Computed values

Within r²SCAN, BaGaSi (P-6m2) is found to have an average Bader volume per Ba atom of 28.8 Å³, an average Bader volume per Ga atom of 23.9 Å³ and an average Bader volume per Si atom of 27.6 Å³.

Cs<sub>2</sub>LiFe(CN)<sub>6</sub> (Fm-3m) was studied in r²SCAN, where its average Bader volume per Cs atom equals 40.8 Å³, its average Bader volume per Li atom equals 3.2 Å³, its average Bader volume per Fe atom equals 7.7 Å³, its average Bader volume per C atom equals 10.8 Å³ and its average Bader volume per N atom equals 21.9 Å³.

Within r²SCAN, YBiCu2O2S2 (#99) is found to have an average Bader volume per Y atom of 13.2 Å³, an average Bader volume per Bi atom of 18.3 Å³, an average Bader volume per Cu atom of 12.2 Å³, an average Bader volume per O atom of 12.2 Å³ and an average Bader volume per S atom of 22.1 Å³.

Within r²SCAN+rVV10, CeHBr2 (R3m) is found to have an average Bader volume per Ce atom of 19.3 Å³, an average Bader volume per H atom of 8.1 Å³ and an average Bader volume per Br atom of 35.4 Å³.

TaPd2Au (Pmmm) was studied in r²SCAN, where its average Bader volume per Ta atom equals 13.7 Å³, its average Bader volume per Pd atom equals 16.1 Å³ and its average Bader volume per Au atom equals 18.0 Å³.

Within r²SCAN+rVV10, Tl3BiBr6 (P21/c) is found to have an average Bader volume per Tl atom of 31.8 Å³, an average Bader volume per Bi atom of 21.8 Å³ and an average Bader volume per Br atom of 38.4 Å³.

La<sub>2</sub>Si<sub>3</sub>O<sub>9</sub> (P6<sub>3</sub>/m) was studied in r²SCAN, where its average Bader volume per La atom equals 19.6 Å³, its average Bader volume per Si atom equals 2.8 Å³ and its average Bader volume per O atom equals 16.8 Å³.

Ti<sub>4</sub>NbNi<sub>4</sub>P<sub>4</sub> (I4/m) was studied in r²SCAN, where its average Bader volume per Ti atom equals 9.9 Å³, its average Bader volume per Nb atom equals 16.4 Å³, its average Bader volume per Ni atom equals 11.2 Å³ and its average Bader volume per P atom equals 16.6 Å³.

Within r²SCAN+rVV10, Tl<sub>5</sub>LaBr<sub>8</sub> (I-4) is found to have an average Bader volume per Tl atom of 30.7 Å³, an average Bader volume per La atom of 21.4 Å³ and an average Bader volume per Br atom of 34.5 Å³.

Within r²SCAN, Ti2RuZn (P4/mmm) is found to have an average Bader volume per Ti atom of 10.2 Å³, an average Bader volume per Ru atom of 22.2 Å³ and an average Bader volume per Zn atom of 16.6 Å³.

HfTiRu (Amm2) was studied in r²SCAN, where its average Bader volume per Hf atom equals 16.1 Å³, its average Bader volume per Ti atom equals 11.8 Å³ and its average Bader volume per Ru atom equals 22.6 Å³.

ZrPdAg (P6<sub>3</sub>/mmc) was studied in r²SCAN, where its average Bader volume per Zr atom equals 13.9 Å³, its average Bader volume per Pd atom equals 21.4 Å³ and its average Bader volume per Ag atom equals 19.0 Å³.